Within r2SCAN+rVV10, KGeI2Cl [P21/m] is found to have a band centre from the valence band top (filled shells, I 5p) of -1.66 eV, an electrons per atom (filled shells, Cl 3p) of 5.4 and a band centre from the valence band top (filled shells, Cl 3p) of -2.72 eV.
AcAgS2 [P21/c] was studied in r²SCAN, where its band centre from the valence band top (filled shells, S 3p) equals -2.17 eV.
Within r2SCAN+rVV10, Sn5TeSe4 [I4] is found to have a band centre from the valence band top (filled shells, Te 5p) of -3.21 eV, an electrons per atom (filled shells, Se 4p) of 4.5 and a band centre from the valence band top (filled shells, Se 4p) of -3.39 eV.
orthorhombic NaBaGaSe3 [Pnma] was studied in r2SCAN+rVV10, where its band centre from the valence band top (filled shells, Se 4p) equals -1.89 eV.
Within r2SCAN+rVV10, AuInSnSe3 [Cmcm] is found to have a band centre from the valence band top (filled shells, Sn 5s) of -6.43 eV, an electrons per atom (filled shells, Sn 5p) of 1.9, an electrons per atom (filled shells, Se 4p) of 4.5 and a band centre from the valence band top (filled shells, Se 4p) of -3.28 eV.
Within r2SCAN+rVV10, monoclinic Cs2SnTeSe2 [C2/m] is found to have a band centre from the valence band top (filled shells, Te 5s) of -9.69 eV, an electrons per atom (filled shells, Te 5p) of 4.8, a band centre from the valence band top (filled shells, Te 5p) of -0.77 eV, an electrons per atom (filled shells, Se 4p) of 4.8 and a band centre from the valence band top (filled shells, Se 4p) of -1.47 eV.
Within r2SCAN+rVV10, Rb3AlBi2 [Ibam] is found to have a band centre from the valence band top (filled shells, Bi 6p) of -1.24 eV.
Within r2SCAN+rVV10, monoclinic Na2Sc2ThTe6 [C2/m] is found to have a band centre from the valence band top (filled shells, Te 5s) of -10.30 eV, an electrons per atom (filled shells, Te 5p) of 4.7 and a band centre from the valence band top (filled shells, Te 5p) of -1.88 eV.
monoclinic Ga2TeSeS [Cc] was studied in r2SCAN+rVV10, where its band centre from the valence band top (filled shells, Te 5p) equals -2.32 eV, its electrons per atom (filled shells, Se 4p) equals 4.4, its band centre from the valence band top (filled shells, Se 4p) equals -3.65 eV, its electrons per atom (filled shells, S 3p) equals 4.5 and its band centre from the valence band top (filled shells, S 3p) equals -4.17 eV.
Within r2SCAN+rVV10, orthorhombic Ba3GaBi3 [Cmce] is found to have a band centre from the valence band top (filled shells, Bi 6s) of -10.20 eV, an electrons per atom (filled shells, Bi 6p) of 4.4 and a band centre from the valence band top (filled shells, Bi 6p) of -1.46 eV.
Within r2SCAN+rVV10, monoclinic CePtCl6 [C2/m] is found to have a band centre from the valence band top (filled shells, Cl 3p) of -2.72 eV.
defect chalcopyrite HgIn2Te4 was studied in r2SCAN+rVV10, where its band centre from the valence band top (filled shells, Te 5s) equals -10.84 eV, its electrons per atom (filled shells, Te 5p) equals 4.4 and its band centre from the valence band top (filled shells, Te 5p) equals -2.23 eV.
Within r2SCAN+rVV10, Tl6SeI4 [P4/mnc] is found to have a band centre from the valence band top (filled shells, I 5p) of -2.03 eV.
Within r2SCAN+rVV10, tetragonal AgGaI4 [I-4] is found to have a band centre from the valence band top (filled shells, I 5p) of -1.76 eV.
monoclinic AcAgMgTe3 [P2_1/m] was studied in r2SCAN+rVV10, where its band centre from the valence band top (filled shells, Te 5s) equals -10.69 eV, its electrons per atom (filled shells, Te 5p) equals 4.8 and its band centre from the valence band top (filled shells, Te 5p) equals -2.19 eV.
cubic Rb2TlRhBr6 [Fm-3m] was studied in r2SCAN+rVV10, where its band centre from the valence band top (filled shells, Rh 4d) equals -1.75 eV, its electrons per atom (filled shells, Br 4p) equals 5.4 and its band centre from the valence band top (filled shells, Br 4p) equals -2.06 eV.